First-principles data

| Crystal | Space group | System | Method | Remark | Result |
|---|---|---|---|---|---|
| monoclinic Cu₂HgSiSeS₃ | Cm, monoclinic | conduction electrons | HSE06+SOC | - | maximum power factor per unit relaxation time (PF/τ) for Seebeck magnitudes ≥ 100 μV/K at room temperature 1.8 ×10¹⁰ W/(m K² s); maximum power factor per unit relaxation time (PF/τ) for Seebeck magnitudes ≥ 100 μV/K at 600 K 5.3 ×10¹⁰ W/(m K² s); maximum power factor per unit relaxation time (PF/τ) for Seebeck magnitudes ≥ 100 μV/K at 900 K 27 ×10¹⁰ W/(m K² s) |
| monoclinic MgZn₂Se₃ | Cc, monoclinic | conduction electrons | r²SCAN+SOC | - | peak thermoelectric power factor per relaxation time at room temperature 1.6 ×10¹⁰ W/(m K² s); peak thermoelectric power factor per relaxation time at 600 K 4.4 ×10¹⁰ W/(m K² s); peak thermoelectric power factor per relaxation time at 900 K 7.9 ×10¹⁰ W/(m K² s) |
| cubic Mg(NO₃)₂ | Pa3̄, cubic | hole transport | HSE06+SOC | The holes are so heavy that they may hop rather than move in bands, which the calculation assumes | peak thermoelectric power factor per relaxation time at room temperature 4.3 ×10¹⁰ W/(m K² s); peak thermoelectric power factor per relaxation time at 600 K 5.9 ×10¹⁰ W/(m K² s); peak thermoelectric power factor per relaxation time at 900 K 6.7 ×10¹⁰ W/(m K² s) |
| CaBi4O9 | P2/c | electrons | HSE06+SOC | - | peak thermoelectric power factor per relaxation time at room temperature 5.9 ×10¹⁰ W/(m K² s); peak thermoelectric power factor per relaxation time at 600 K 14 ×10¹⁰ W/(m K² s); peak thermoelectric power factor per relaxation time at 900 K 20 ×10¹⁰ W/(m K² s) |